DFT results

Q: What does DFT-HSE06 give for V on As's site in stibioclaudetite (SbAsO3) (P21/c)?
A: The transition level above valence band (-1/-2) is 3.72 eV, the transition level below conduction band (-1/-2) is 0.78 eV, the transition level above valence band (-2/-4) is 3.97 eV and the transition level below conduction band (-2/-4) is 0.53 eV.

Task: estimate the DFT-r2SCAN result for La3AlTe6 (Cmc21).
Answer: net moment 0.00 μB/atom

Q: What does EAM (force field) give for Co4Ni3Ag (P2/m)?
A: The volume is 12.0 Å³/atom.

Task: estimate the DFT-r2SCAN result for Bi2ScInO6 (R3, No. 146).
Answer: highest polar longitudinal frequency 645 cm-1